Computed values

formula, symmetry, case, method, remark, result
AlAs3In5N3, #156, shear strain of +3% between the [0001] and [11-20] directions, r2SCAN, -, density of states within about 0.4 eV of the Fermi level 0.078 states/eV per atom; energy relative to the unstrained cell 1.599 meV/atom; shear stress 0.825 GPa
CsN2Ta, #122, -, r2SCAN, -, field gradient Vzz (Cs) 1.58 ×10²¹ V/m²; field gradient's asymmetry (Cs) 0.00; quadrupole coupling size (Cs) 0.131 MHz; highest NQR line (Cs) 0.028 MHz; field gradient Vzz (Ta) 2.14 ×10²¹ V/m²; field gradient's asymmetry (Ta) 0.00
VCo3, Pm-3m, -, r2SCAN, -, mean spins with what they induce (V) 1.19 μB; mean spins with what they induce (Co) 1.01 μB
Li4Fe3Nb2V3O16, P1, -, r2SCAN+U, -, net magnetic moment 0.25 μB per atom
Ir3NiTi4, #139, -, r2SCAN, -, shear modulus 57.0 GPa; Young's modulus 157 GPa; Poisson ratio 0.38; density 11.8 g/cm³; hydrostatic bulk modulus 215 GPa
MgSc3C, Cmmm, -, r2SCAN, -, calculated band gap 0.00 eV
Cr3Si-type Mo3Sn, -, "biaxial ε∥ = -1.6%, (110) plane", HSE06, -, lowest optical phonon at the zone centre (negative if imaginary) 108.2 cm⁻¹
CsO3Sb, #148, (0001) facet, r2SCAN+rVV10, -, surface energy 0.14 J/m²
Fe5Sn7, I4mm, (112) surface, r2SCAN, -, surface energy 0.78 J/m²
NiPdTe3, Cmc21, -, r2SCAN, -, states at Fermi level with spin-orbit coupling 0.54 per eV per atom
Bi3S6Sc, #11, -, r2SCAN+rVV10, -, mean electron effective mass 0.59 electron masses
Ba2CuMg2P3, #194, temperature: 600 K, r2SCAN, -, frequency below which heat is carried in 100 nm grains (50%) 84 cm-1; frequency below which heat is carried in 100 nm grains (90%) 213 cm-1
amorphous Co64B27P9, -, -, r2SCAN, a learned potential made the glass, harmonic heat capacity (500 K) 0.532 J/(g K); harmonic heat capacity (600 K) 0.544 J/(g K)
La3NiPd3, #44, -, r2SCAN, -, volume 23.6 Å³ per atom
ε-Ag3Sn, #59, "(0 1 0) facet, outermost layer half a plane of Ag, subsurface AgSn", r2SCAN, -, work function 4.26 eV
amorphous Nb0.18Te0.82O2.09, -, -, r2SCAN, a learned potential made the glass, static dielectric constant 25.668
Ag7Ba2In12, #174, -, r2SCAN, -, formation energy -0.22 eV per atom
CsRbAgAs, P21/m, -, r2SCAN+rVV10, -, quadrupole coupling size (As) 54.1 MHz; highest NQR line (As) 28.9 MHz
GeINaO6, #149, -, PBEsol+D3(BJ), doubtful, hole mass (harmonic mean over directions) 4.476 m_e
ScAu2Zn2Ga, P-3m1, -, r2SCAN, -, reflectance (450 nm) 58 %; reflectance (550 nm) 68 %; reflectance (633 nm) 68 %; reflectance (650 nm) 68 %
Au3Co3Fe, #8, -, MACE-MPA-0 (machine-learned potential), -, bulk modulus 140 GPa
Ba2N4TiZr, #99, -, r2SCAN, signs depend on the cell's orientation, electrons' part of the Pockels coefficient (r51) 1.52 pm/V; electrons' part of the Pockels coefficient (r13) 1.40 pm/V; electrons' part of the Pockels coefficient (r33) 1.82 pm/V
ordered Sn0.125Ge0.75Si0.125, #146, -, PBEsol, -, density of states within about 0.4 eV of the Fermi level 0.198 states/eV per atom
Li2BaPu2O7, I4/mmm, -, r2SCAN, -, "sizes of spin moments (with spin-orbit coupling, Pu) 2.42 μB"